trigonal cobalt(II) sulfate (CoSO4) (P3_121, no. 152) by r²SCAN+U -> magnetic moment 0.00 μB/formula unit
tetragonal Pd4Sb (I4/m, no. 87) by r2SCAN -> magnetic moment 0.00 μB/formula unit
LuTaO3(TeO3) (Pna21) by r²SCANh -> magnetic moment 0.00 μB/formula unit
orthorhombic Ca3As4 (Pbam, no. 55) by r2SCAN -> magnetic moment 0.00 μB/formula unit
orthorhombic CrGeO4 (Cmmm, no. 65) by PBE -> magnetic moment 2.00 μB/formula unit
SrCa2Cl6 (Immm) by r²SCAN+rVV10 -> magnetic moment 0.00 μB/formula unit
Na2CaNbF8 (I-4m2) by r2SCAN -> magnetic moment 1.00 μB/formula unit
monoclinic FeTi6S12 (C2/m, no. 12) by r2SCAN -> magnetic moment 2.42 μB/formula unit
BaZn3Al2 (P6/mmm) by r²SCAN+rVV10 -> magnetic moment 0.00 μB/formula unit
hexagonal zinc telluride (P6_3mc, no. 186) by HSE06 -> magnetic moment 0.00 μB/formula unit
monoclinic BiAsTe (P2_1/m, no. 11) by PBE -> magnetic moment 0.00 μB/formula unit
cubic MnCu3Te4 (P-43m, no. 215) by PBEsol (remark: other calculations of this phase find no net moment) -> magnetic moment 2.16 μB/formula unit